Simulation summary

Crystal	Symmetry	Functional	Remark	Result
Hf3NbCN2	I4mm	DFT-PBEsol	-	conventional cell volume (Z = 2) 181.6 Å³
Laves phase Mg$_{2}$Cu$_{3}$Si	-	DFT-r2SCAN	-	unit cell volume (Z = 2) 167.6 Å³
TiCrC2	R-3m	DFT-PBEsol	-	unit cell volume (hexagonal axes, Z = 3) 107.3 Å³; volume per atom 8.939 Å³
Ga$_{2}$PSb	Cm	PET-MAD-S 1.6 (machine-learned potential)	-	unit cell volume 582.6 Å³; number of formula units Z 6
Cs$_{2}$Mn$_{6}$O$_{7}$ (cesium manganese oxide)	P4$_{2}$/mnm	PBE+U	-	volume of the unit cell (30 atoms) 476.1 Å³; volume per atom 15.87 Å³
hexagonal K$_{3}$Sb	-	DFT-r2SCAN	-	unit cell volume (Z = 2) 343.8 Å³
intermetallic RuIr$_{2}$Co$_{2}$	R$\bar{3}$m	SevenNet-0 (machine-learned potential)	-	cell volume V (hexagonal axes, 15 atoms) 198.7 Å³
C$_{2}$Ge$_{7}$Si$_{3}$	P3m1	vdW-DF3-opt2	-	conventional cell volume 221.7 Å³; number of formula units Z 1; volume per atom 18.47 Å³
PtPdNi2Si2	P3m1	N12	doubtful: it relaxed to a cell whose proportions differ from the given one's by over 8%	volume of the unit cell (6 atoms) 76.35 Å³; volume per atom 12.72 Å³
demicheleite-(Br) (BiSBr)	-	PET-MAD-S 1.6+D3(BJ) (machine-learned potential)	-	unit cell volume (12 atoms) 329.9 Å³; volume per atom 27.49 Å³
ZnS (zinc sulfide)	Pnnm	r²SCAN+rVV10	-	cell volume V (Z = 4) 161.4 Å³; volume per atom 20.18 Å³
SrRhP (strontium rhodium phosphide)	P$\bar{6}$m2	r²SCAN+rVV10	-	conventional cell volume 63.72 Å³; number of formula units Z 1